DFT results

| Crystal | Symmetry | Functional | Result |
|---|---|---|---|
| tetragonal Sr₂La₄Bi₃O₂ | I4/mmm | r2SCAN+rVV10 | interband ε_2 at 3 eV 12; interband ε_2 at 5 eV 7.7 |
| monoclinic Y₂AlSn | P2₁/m | r2SCAN | interband ε_2 at 0.5 eV 31; interband ε_2 at 0.75 eV 24; interband ε_2 at 1 eV 19; interband ε_2 at 1.25 eV 14; interband ε_2 at 1.5 eV 13; interband ε_2 at 2 eV 13 |
| trigonal Ni₂AuSe₃ | P3̄m1 | r2SCAN | interband ε_2 at 0.5 eV 29; interband ε_2 at 0.75 eV 29; interband ε_2 at 1 eV 29; interband ε_2 at 1.25 eV 30; interband ε_2 at 1.5 eV 35; interband ε_2 at 2 eV 25 |
| tetragonal CrFeNi₂ | I4̄m2 | r2SCAN | interband ε_2 at 0.5 eV 45; interband ε_2 at 0.75 eV 32; interband ε_2 at 1 eV 33; interband ε_2 at 1.25 eV 40; interband ε_2 at 1.5 eV 46; interband ε_2 at 2 eV 36 |
| Ta8VGa2 | C2/m | r2SCAN | interband ε_2 at 0.5 eV 92; interband ε_2 at 0.75 eV 63; interband ε_2 at 1 eV 48; interband ε_2 at 1.25 eV 38; interband ε_2 at 1.5 eV 32; interband ε_2 at 2 eV 25 |
| orthorhombic ScRhIn₂ | Cmcm | r2SCAN | interband ε_2 at 3 eV 15; interband ε_2 at 5 eV 7.2 |
| trigonal TiNb₃Al₂C₂ | P3m1 | r2SCAN | interband ε_2 at 3 eV 18; interband ε_2 at 5 eV 15 |
| monoclinic Th₂MgRuTl | P2₁/m | r2SCAN | interband ε_2 at 3 eV 14; interband ε_2 at 5 eV 8.9 |
| CsCl-type LiAg | - | r2SCAN | interband ε_2 at 3 eV 1.5; interband ε_2 at 5 eV 2.8 |
| La2Rh3Ir2B4 | Fmmm | r2SCAN | interband ε_2 at 3 eV 12; interband ε_2 at 5 eV 9.9 |
| triclinic CaAsP₂ | P1̄ | r2SCAN | interband ε_2 at 0.5 eV 0.77; interband ε_2 at 0.75 eV 0.58; interband ε_2 at 1 eV 0.56; interband ε_2 at 1.25 eV 1.0; interband ε_2 at 1.5 eV 5.0; interband ε_2 at 2 eV 7.1 |
| orthorhombic Fe₂CoNi₃ | Cmmm | r2SCAN | interband ε_2 at 3 eV 18; interband ε_2 at 5 eV 4.7 |
| cubic ScZrIrCu | F4̄3m | r2SCAN | interband ε_2 at 0.5 eV 57; interband ε_2 at 0.75 eV 47; interband ε_2 at 1 eV 38; interband ε_2 at 1.25 eV 23; interband ε_2 at 1.5 eV 16; interband ε_2 at 2 eV 11 |
| tetragonal La₃Cu₂Zn | P4/mmm | r2SCAN | interband ε_2 at 0.5 eV 55; interband ε_2 at 0.75 eV 32; interband ε_2 at 1 eV 23; interband ε_2 at 1.25 eV 20; interband ε_2 at 1.5 eV 21; interband ε_2 at 2 eV 17 |
| orthorhombic Mg₆Ni₂Sn | Immm | r2SCAN | interband ε_2 at 3 eV 13; interband ε_2 at 5 eV 3.1 |
| orthorhombic MgNbZnIn | Pmmm | r2SCAN | interband ε_2 at 0.5 eV 15; interband ε_2 at 0.75 eV 9.4; interband ε_2 at 1 eV 13; interband ε_2 at 1.25 eV 15; interband ε_2 at 1.5 eV 18; interband ε_2 at 2 eV 17 |
| Ba3Zn4Ga4 | Immm | r2SCAN | interband ε_2 at 3 eV 11; interband ε_2 at 5 eV 5.1 |
| AgTe | C2/m | r2SCAN+rVV10 | interband ε_2 at 0.5 eV 22; interband ε_2 at 0.75 eV 9.3; interband ε_2 at 1 eV 5.1; interband ε_2 at 1.25 eV 3.9; interband ε_2 at 1.5 eV 2.9; interband ε_2 at 2 eV 3.4 |
| orthorhombic LaAuIn | Pnma | r2SCAN | interband ε_2 at 0.5 eV 36; interband ε_2 at 0.75 eV 41; interband ε_2 at 1 eV 32; interband ε_2 at 1.25 eV 26; interband ε_2 at 1.5 eV 20; interband ε_2 at 2 eV 21 |
| monoclinic Zr₂Ga₂Al | C2/m | r2SCAN | interband ε_2 at 3 eV 16; interband ε_2 at 5 eV 12 |
| LaCu9Ag2 | R-3m | r2SCAN | interband ε_2 at 0.5 eV 139; interband ε_2 at 0.75 eV 65; interband ε_2 at 1 eV 40; interband ε_2 at 1.25 eV 30; interband ε_2 at 1.5 eV 23; interband ε_2 at 2 eV 13 |
| LaRh2IrB | P4/mmm | r2SCAN | interband ε_2 at 3 eV 15; interband ε_2 at 5 eV 12 |
| orthorhombic MgRhZn | Imma | r2SCAN | interband ε_2 at 3 eV 9.0; interband ε_2 at 5 eV 5.7 |
| MgTiPd14 | P4/mmm | r2SCAN | interband ε_2 at 0.5 eV 91; interband ε_2 at 0.75 eV 64; interband ε_2 at 1 eV 55; interband ε_2 at 1.25 eV 40; interband ε_2 at 1.5 eV 38; interband ε_2 at 2 eV 26 |
| orthorhombic Sc₂Pd₂Ge₃ | Cmcm | r2SCAN | interband ε_2 at 3 eV 15; interband ε_2 at 5 eV 8.3 |
| LaSc3Cu8 | P3m1 | r2SCAN | interband ε_2 at 0.5 eV 91; interband ε_2 at 0.75 eV 57; interband ε_2 at 1 eV 39; interband ε_2 at 1.25 eV 30; interband ε_2 at 1.5 eV 24; interband ε_2 at 2 eV 15 |
| orthorhombic Dy₂NiSn₆ | Cmmm | r2SCAN | interband ε_2 at 0.5 eV 52; interband ε_2 at 0.75 eV 48; interband ε_2 at 1 eV 33; interband ε_2 at 1.25 eV 29; interband ε_2 at 1.5 eV 31; interband ε_2 at 2 eV 23 |
| La2Pt2GeAs | P-6m2 | r2SCAN | interband ε_2 at 3 eV 10; interband ε_2 at 5 eV 7.5 |
| tetragonal NbNi₄Zn₅ | P4/mmm | r2SCAN | interband ε_2 at 0.5 eV 78; interband ε_2 at 0.75 eV 59; interband ε_2 at 1 eV 35; interband ε_2 at 1.25 eV 27; interband ε_2 at 1.5 eV 22; interband ε_2 at 2 eV 14 |
| orthorhombic HfZrAs | Pnma | r2SCAN | interband ε_2 at 0.5 eV 45; interband ε_2 at 0.75 eV 30; interband ε_2 at 1 eV 27; interband ε_2 at 1.25 eV 27; interband ε_2 at 1.5 eV 25; interband ε_2 at 2 eV 18 |
| orthorhombic TaGaAl | Cmcm | r2SCAN | interband ε_2 at 3 eV 19; interband ε_2 at 5 eV 19 |
| monoclinic TaNb₂S₆ | C2/m | r2SCAN+rVV10 | interband ε_2 at 3 eV 4.0; interband ε_2 at 5 eV 8.8 |